Simulation summary

Ni14CuIn (Amm2) / r2SCAN + SOC / magnetocrystalline anisotropy energy per unit volume: 0.22 MJ/m³ / magnetic anisotropy energy (MAE): 0.018 meV per magnetic atom / μ₀H_K: 0.96 T / hardness parameter κ: 0.91 / theoretical maximum energy product: 67 kJ/m³ / net spin magnetization: 0.58 T
melt-quenched amorphous SiN1.333, Rh_Si / hybrid DFT (HSE06) (remark: this method missed its lab check in oxides; a learned potential made the glass; often inside a band) / σ of the vertical level E − E_V over sites, q = -2 → -3: 1.22 eV
Ag3PTe4 (P-43m, #215) / HSEsol / calculated energy band gap: 0.00 eV
LaYCrO6 (P-1, #2) / DFT (r2SCAN) / volume per atom: 13.3 Å³/atom
Y3AgAl3Sn2 (P-62m, #189) / DFT (r2SCAN) / number of electrons in occupied 5s states per Sn atom: 1.2 / normalized first moment of the occupied Sn 5s projected density of states about E_F: -8.11 eV / number of electrons in occupied 5p states per Sn atom: 3.0 / normalized first moment of the occupied Sn 5p projected density of states about E_F: -2.93 eV
AuSiP (R3m, #160) / DFT (r2SCAN) / ε_∞: 12.1 / ionic contribution to the dielectric constant: 0.45 / refractive index (RI): 3.48 / Δn: 0.166 / normal-incidence reflectivity from ε_∞: 0.307 / high-frequency polarizability α_∞: 11.5 Å³ per formula unit
MgSe(100) with an AgCoO2(10-12) overlayer / r2SCAN+rVV10 with HSE06 band edges / ΔE_v (AgCoO2 relative to MgSe): -1.04 eV / ΔE_c (AgCoO2 relative to MgSe): -0.78 eV
MgBeSe2 (I-42d, #122), (110) face, Se termination above MgBe / DFT (r2SCAN) / surface energy γ: 0.52 J/m2